Calculated properties

* In₃Fe₂Zr₃ (P-62m, hexagonal): r2SCAN meta-GGA electric field gradient V_zz at Zr 6.98 ×10²¹ V/m², (V_xx − V_yy)/V_zz at the Zr site 0.11, absolute value of eQV_zz/h at the zirconium nucleus 29.7 MHz, highest pure quadrupole resonance frequency of zirconium 8.90 MHz, electric field gradient V_zz at Fe -3.39 ×10²¹ V/m², (V_xx − V_yy)/V_zz at the Fe site 0.00
* InKSe₂ (P-3m1, trigonal): GGA-PBEsol (remark: without LO-TO splitting) highest phonon wavenumber at q = 0 (without LO–TO splitting) 194 cm⁻¹
* CaSrBa₂Sb₂O (Immm, orthorhombic): HSE06+SOC Seebeck tensor component S_aa at 600 K without doping 101 uV/K, Seebeck tensor component S_aa at 900 K without doping 65 uV/K, undoped b-axis Seebeck coefficient at 600 K -182 uV/K, undoped b-axis Seebeck coefficient at 900 K -154 uV/K, c-axis Seebeck coefficient α_c (undoped, T = 600 K) -532 uV/K, c-axis Seebeck coefficient α_c (undoped, T = 900 K) -422 uV/K
* Al₄PtGe (P4/mmm, tetragonal): PET-OMat-S (machine-learned potential) c44 42.04 GPa, Poisson's ratio from the Hill-averaged bulk and shear moduli 0.360, isotropic aggregate V_P 4.621 km/s, polycrystalline transverse sound velocity 2.162 km/s, elastic Debye temperature θ_D 275.4 K